Calculated properties

We ran PBEsol on InSc2N3 (Immm) and found that its unit-cell volume (12 atoms) is 140.0 Å³ and its volume per atom is 11.67 Å³.
We ran LAK on alpha-V2O5 (Pmmn) and found that its volume of the conventional unit cell (Z = 2) is 179.6 Å³.